compound	space group	method	remark	result
Si2O3	R-3c	r²SCAN	-	total spin moment per formula unit 0.00 μB
Os5B6	P63/mmc	r²SCAN	-	total spin moment 0.00 μB/formula unit
Mn2Co3IrAl2	P-4m2	r²SCAN	-	net magnetisation per formula unit 8.30 Bohr magnetons
Mg2Ni3Pt	R-3m	r²SCAN	the magnetic order is undecided	total magnetic moment per formula unit 1.05 μB
Ca2TaNbN4	R-3m	r²SCAN+rVV10	-	total spin moment 0.00 μB per formula unit
Cs2LiCrBr6	P-3m1	HSE12s	other calculations of this phase find no net moment	magnetic moment 3.0 μB/formula unit
Sr2CrOsO6	R-3	r²SCAN+U	-	magnetic moment per formula unit 0.00 μB
BeAu2O3(OH)F	P21/m	r²SCAN+rVV10	-	magnetic moment 0.00 μB per formula unit
K2RbErI6	R3	r²SCAN	another spin order may be lower	total magnetic moment per formula unit 3.0 μB
CsLu3Zr2N6	P-3m1	r²SCAN	-	total spin moment 0.00 μB per formula unit
Li2CaGeO4	I-42m	HSE	-	magnetic moment per formula unit 0.00 μB
U2RhC2	I4/mmm	r²SCAN	-	magnetic moment 2.69 μB/formula unit
KAl(CO3)2	R-3	GGA-PBE	-	magnetic moment 0.00 μB/formula unit
Mg2Zr3TiC2	R3m	r²SCAN	-	magnetic moment 0.00 μB per formula unit
Hf12Ti35P	Amm2	r²SCAN	-	magnetic moment 0.00 μB/formula unit
full-Heusler Co2FeGe	-	BEEF-vdW	-	net magnetic moment 5.81 μB per formula unit